Within MACE-MPA-0+D3(BJ) (machine-learned potential), Hf2TiS3Se3 [Cm] is found to have a cell volume V (Z = 2) of 390.9 Å³. Cs2NaAlSb2 [Ibam] was studied in r²SCAN+rVV10, where its cell volume V (24 atoms) equals 874.6 Å³. La4Rh3 [I-43d] was studied in r²SCAN, where its cell volume V equals 726.6 Å³ and its number of atoms in the cell equals 28. Within optPBE-vdW, ZrNiGe [P4/nmm] is found to have a cell volume V of 97.05 Å³ and a number of formula units Z of 2. Within GGA-PBEsol, Cu2HgGeSe2Te2 [Fmm2] is found to have a cell volume V of 810.1 Å³ and a number of formula units Z of 4. Within SevenNet-l3i5 (machine-learned potential), SrAl2ZrO6 [R32] is found to have a cell volume V (hexagonal axes) of 313.8 Å³, a number of atoms in the cell of 30 and a volume per atom of 10.46 Å³. RhAgRu6 [P2/m] was studied in MACE-MPA-0 (machine-learned potential), where its cell volume V (Z = 1) equals 114.7 Å³ and its volume per atom equals 14.34 Å³. Within r²SCAN, LaAlH6 [R-3m] is found to have a cell volume V (hexagonal axes, 24 atoms) of 232.1 Å³ and a volume per atom of 9.670 Å³. TiW3 [Cmmm] was studied in EAM (force field), where its cell volume V (8 atoms) equals 130.2 Å³. Within r²SCAN+rVV10, ZnSnAs2 [P-42c] is found to have a cell volume V (Z = 4) of 399.2 Å³. Mg3Cd4Pb5 [P4/mmm] was studied in r²SCAN, where its cell volume V (Z = 1) equals 303.6 Å³ and its volume per atom equals 25.30 Å³. CuPd2In3 [P4/mmm] was studied in rVV10, where its cell volume V equals 110.2 Å³, its number of atoms in the cell equals 6 and its volume per atom equals 18.37 Å³. TiVZnGa [F-43m] was studied in r²SCAN, where its cell volume V equals 237.6 Å³, its number of formula units Z equals 4 and its volume per atom equals 14.85 Å³. Within r²SCAN, Sm3Rh2 [R-3] is found to have a cell volume V (hexagonal axes, 45 atoms) of 1098 Å³ and a volume per atom of 24.41 Å³. bcc Pb was studied in SevenNet-l3i5 (machine-learned potential), where its cell volume V (2 atoms) equals 64.09 Å³ and its volume per atom equals 32.05 Å³. IrCuAl4 [C2/m] was studied in r²SCAN, where its cell volume V equals 168.6 Å³ and its number of atoms in the cell equals 12.